First-principles data

Q: What does DFT-LDA give for CsSiH3 [P21/m]?
A: The conventional cell volume (10 atoms) is 182.9 Å³ and the volume per atom is 18.29 Å³.

Task: estimate the r2SCAN meta-GGA result for Nb2Rh2InBi [I-42d, no. 122].
Answer: conventional cell volume (Z = 4) 482.2 Å³ and volume per atom 20.09 Å³